{"formula": "rhombohedral CsRbSn2O3", "sg": "R-3m, rhombohedral", "xc": "PBEsol", "unit-cell volume (hexagonal axes, Z = 3) [Å³]": 513.7}
{"formula": "ilmenite NiTiO3", "xc": "r²SCAN+rVV10", "unit-cell volume (hexagonal axes) [Å³]": 297.6, "number of formula units Z": 6}
{"formula": "cubic CaYCuZn", "sg": "F-43m, cubic", "xc": "PET-OMat-S (machine-learned potential)", "unit-cell volume [Å³]": 358.5, "number of atoms in the cell": 16}
{"formula": "Zr4MoGa", "sg": "P4/mcc", "xc": "PBEsol", "unit-cell volume [Å³]": 240.2, "number of atoms in the cell": 12, "volume per atom [Å³]": 20.02}
{"formula": "BaGa2As2", "sg": "P21/c", "xc": "PET-OMAD-S (machine-learned potential)", "unit-cell volume [Å³]": 503.0, "number of atoms in the cell": 20, "volume per atom [Å³]": 25.15}
{"formula": "tetragonal VMn2Zn", "sg": "P4/mmm, tetragonal", "xc": "SevenNet-l3i5 (machine-learned potential)", "remark": "doubtful: it relaxed to a cell whose proportions differ from the given one's by over 8%", "unit-cell volume (Z = 1) [Å³]": 49.79, "volume per atom [Å³]": 12.45}
{"formula": "β-LiAl", "xc": "PET-OMat-S (machine-learned potential)", "unit-cell volume (16 atoms) [Å³]": 254.7}
{"formula": "wurtzite GaAs", "sg": "P63mc", "xc": "PET-MAD-S 1.6 (machine-learned potential)", "unit-cell volume (4 atoms) [Å³]": 91.37, "volume per atom [Å³]": 22.84}
{"formula": "orthorhombic In7N2P3As2", "sg": "Imm2, orthorhombic", "xc": "GFN1-xTB (tight binding)", "unit-cell volume [Å³]": 664.2, "number of formula units Z": 2}
{"formula": "rhombohedral In3GaAlSb5", "sg": "R3m, rhombohedral", "xc": "PET-OMAD-S (machine-learned potential)", "unit-cell volume (hexagonal axes) [Å³]": 967.1, "number of formula units Z": 3}
{"formula": "HgZnSe2", "sg": "P63mc", "xc": "PET-OMAD-S (machine-learned potential)", "unit-cell volume [Å³]": 203.5, "number of atoms in the cell": 8}
{"formula": "orthorhombic Ni2Al", "sg": "Pnma, orthorhombic", "xc": "HSE06", "unit-cell volume (Z = 4) [Å³]": 134.6, "volume per atom [Å³]": 11.22}
{"formula": "monoclinic Cu3Si2GeP6", "sg": "C2, monoclinic", "xc": "PBEsol", "unit-cell volume [Å³]": 423.5, "number of atoms in the cell": 24, "volume per atom [Å³]": 17.64}
{"formula": "monoclinic W3Pd2Si4", "sg": "C2/m, monoclinic", "xc": "MACE-MPA-0 (machine-learned potential)", "unit-cell volume (18 atoms) [Å³]": 254.6}
{"formula": "tetragonal MnNi4", "sg": "I4/mmm, tetragonal", "xc": "PBE", "unit-cell volume (10 atoms) [Å³]": 113.6}
{"formula": "tetragonal Ag3PS4", "sg": "I-42m, tetragonal", "xc": "r2SCAN", "unit-cell volume (16 atoms) [Å³]": 346.0}
{"formula": "tetragonal BaIn6Sn2", "sg": "P4/mmm, tetragonal", "xc": "r²SCAN+SOC", "unit-cell volume [Å³]": 265.5, "number of atoms in the cell": 9}
{"formula": "Gd2Tl", "sg": "P63/mmc", "xc": "r2SCAN", "unit-cell volume [Å³]": 174.3, "number of formula units Z": 2}
{"formula": "rhombohedral AgAlSe2", "sg": "R-3m, rhombohedral", "xc": "PBEsol+D3", "unit-cell volume (hexagonal axes) [Å³]": 271.1, "number of atoms in the cell": 12}
{"formula": "tetragonal HfO2", "sg": "P42/nmc, tetragonal", "xc": "LDA", "unit-cell volume [Å³]": 63.52, "number of atoms in the cell": 6, "volume per atom [Å³]": 10.59}
{"formula": "tetragonal Ta3Al5", "sg": "P4/mmm, tetragonal", "xc": "PBEsol", "unit-cell volume (8 atoms) [Å³]": 128.2, "volume per atom [Å³]": 16.03}
{"formula": "Cu3Sc2InO6", "sg": "P63/mcm", "xc": "r²SCAN+U", "unit-cell volume [Å³]": 314.4, "number of formula units Z": 2}
{"formula": "Pb2NbSnO6", "sg": "I4/m", "xc": "MACE-MPA-0 (machine-learned potential)", "unit-cell volume [Å³]": 280.1, "number of atoms in the cell": 20}
{"formula": "monoclinic Rh3Bi4", "sg": "C2/m, monoclinic", "xc": "r²SCAN+rVV10", "unit-cell volume [Å³]": 308.8, "number of atoms in the cell": 14}